formula; symmetry; functional; result
InPb; P4/mmm, no. 123; r2SCAN; "volume of the conventional unit cell 57.82 Å³; number of formula units Z 1"
Hf2Ag; I4/mmm, no. 139; r2SCAN; unit cell volume (Z = 2) 122.7 Å³
WHfS3Se; P3m1, no. 156; r2SCAN+rVV10; "conventional cell volume 123.4 Å³; number of atoms in the cell 6"
HfTi2Ag3; P4/mmm, no. 123; HSE06; "cell volume 106.9 Å³; number of atoms in the cell 6; volume per atom 17.81 Å³"
VO2(R); -; PBEsol; volume of the unit cell (Z = 2) 57.84 Å³
ZnAlSbTe; Pmn2_1, no. 31; r2SCAN+rVV10; cell volume V (Z = 2) 229.4 Å³
YScN2; R-3m, no. 166; PET-MAD-S 1.6 (machine-learned potential); "unit cell volume (hexagonal axes) 155.9 Å³; number of atoms in the cell 12"
PdNi6Cu2Sn3; P-3m1, no. 164; PBEsol; unit cell volume (12 atoms) 156.9 Å³
GeCSi6; Cm, no. 8; PBEsol; unit cell volume (Z = 2) 287.9 Å³
KSi6O2N7; Cm, no. 8; HSE06; "conventional cell volume 380.2 Å³; number of formula units Z 2; volume per atom 11.88 Å³"
K3Y2AcSe6; C2/m, no. 12; r2SCAN+rVV10; "volume of the unit cell 729.4 Å³; number of atoms in the cell 24; volume per atom 30.39 Å³"
CoB; Cmcm, no. 63; HSE06; cell volume V (Z = 4) 59.99 Å³